Calculated properties

* In0.6875Al0.3125As0.75P0.25/In0.875Al0.125As0.75P0.25 on InP(001): HSE06+SOC electron barrier from the first layer into the second -0.250 eV, hole barrier from the first layer into the second -0.148 eV, calculated first layer's gap 1.236 eV, calculated second layer's gap 0.838 eV
* rhombohedral HfNiSi4 in #166, on the lattice of TiNiSi4: r²SCAN (remark: doubtful: the average over energy may be far from the value at the Fermi level itself, and can even change the other way) density of states within about 0.2 eV of the Fermi level 0.270 states/eV per atom
* tetragonal InB3N2Sb2 in #115: PBEsol lowest optical phonon at the zone centre (negative if imaginary) -528.4 cm⁻¹
* monoclinic Rb2YBiSe4 in #10: r2SCAN+rVV10 shifted to the HSE06 gap refractive index at long wavelengths 2.58, electronic permittivity 6.64, refractive index at 589 nm 2.85, birefringence at long wavelengths 0.215, birefringence at 589 nm 0.340, onset of direct absorption at 1 per μm 2.73 eV
* tetragonal Zr2MnAl in #123: r²SCAN interband ε2 (3 eV) 14, interband ε2 (5 eV) 7.9
* monoclinic Na3MnSc2S6 in #12: r²SCAN site moments (Mn) 3.74 μB
* Li3BrCl2 in Fdd2: r²SCAN energy above hull 8 meV/atom, cohesive energy 3.40 eV/atom, density 2.17 g/cm³
* RbTlZrBr6 in P-31c: r2SCAN+rVV10 energy above hull 72 meV/atom, cohesive energy 3.55 eV/atom, density 4.19 g/cm³, formation energy with spin-orbit coupling -1.518 eV/atom
* TlCuThTe3 in Cmcm: r2SCAN+rVV10 mean Bader charge (Tl) 0.54 e, mean Bader charge (Cu) 0.13 e, mean Bader charge (Th) 2.00 e, mean Bader charge (Te) -0.89 e
* tetragonal In4GeS3 in #139, electrons: HSE06+SOC highest power factor over relaxation time (300 K) 0.28 ×10¹⁰ W/(m K² s), highest power factor over relaxation time (600 K) 1.4 ×10¹⁰ W/(m K² s), highest power factor over relaxation time (900 K) 3.1 ×10¹⁰ W/(m K² s)
* cubic Sc6Ni7Zn16 in #225: r²SCAN states at the Fermi level 0.57 per eV per atom
* tetragonal MgTa4Ru5 in #123: r²SCAN states at the Fermi level per eV per atom of its element (Ta 5d) 0.68, states at the Fermi level per eV per atom of its element (Ru 4d) 0.54
* orthorhombic Ti3Zn2Sn in #65: r²SCAN log moment slope with log volume 0.88, hydrostatic bulk modulus 109 GPa
* orthorhombic KBeF3 in #19: r²SCAN hole mass (along b) 9.7 m_e, hole mass (along a) 18 m_e, hole mass (along c) 33 m_e
* Na2SrGeS4 in R3c: r²SCAN energy above hull 0.0 meV/atom, cohesive energy 3.84 eV/atom, density 2.96 g/cm³; vs expt.: density 2.998 g/cm³ (trigonal, calculated from X-ray cell)
* melt-quenched amorphous In0.5Mg0.3W0.2O1.65: r2SCAN+rVV10 (remark: a learned potential made the glass) density 6.13 g/cm³